Calculated properties

Q: What does SevenNet-l3i5 (machine-learned potential) give for TaMo2 (Cmmm)?
A: The volume of the unit cell (12 atoms) is 199.2 Å³.

Task: estimate the r2SCAN+rVV10 result for MgGeTe$_2$ (P$\bar{3}$m1, No. 164).
Answer: volume of the unit cell (Z = 1) 106.8 Å³